Calculated properties

r2SCAN+rVV10 run on monoclinic C5H10Br2O2 [P21/c, No. 14] finished: convex hull distance ΔE_hull = 150 meV atom⁻¹, energy of cohesion = 4.07 eV/atom, ρ_calc = 2.23 g cm⁻³
r2SCAN run on monoclinic YKGe2O6 [C2/c, No. 15] finished: convex hull distance ΔE_hull = 0.0 meV atom⁻¹, energy of cohesion = 5.42 eV/atom, ρ_calc = 4.26 g cm⁻³